DFT results

| Formula | Symmetry | System | Functional | Remark | Result |
|---|---|---|---|---|---|
| ordered In$_{0.5}$Ga$_{0.25}$Al$_{0.25}$As$_{0.75}$P$_{0.25}$ | Cm, No. 8 | (001)-plane biaxial strain: -2% | MACE-MPA-0+D3(BJ) (machine-learned potential) | - | volume 24.5 Å³/atom |
| film of Fm$\bar{3}$m Pd(111) on C2/c SnNb$_{2}$O$_{6}$(100) | - | - | r2SCAN+rVV10 | - | shortest distance across 2.62 Å; interface dipole 0.935 eV |
| CuAg$_{6}$Zn$_{5}$ | Immm, No. 71 | - | DFT-r2SCAN | - | states at the Fermi level 0.26 per eV per atom |
| monocalcium aluminate (CaAl$_{2}$O$_{4}$) | P2$_{1}$/c, No. 14 | p-type carriers | r2SCAN + spin-orbit coupling | The holes are so heavy that they may hop rather than move in bands, which the calculation assumes | highest power factor over relaxation time (300 K) 1.7 ×10¹⁰ W/(m K² s); highest power factor over relaxation time (600 K) 2.6 ×10¹⁰ W/(m K² s); highest power factor over relaxation time (900 K) 3.2 ×10¹⁰ W/(m K² s) |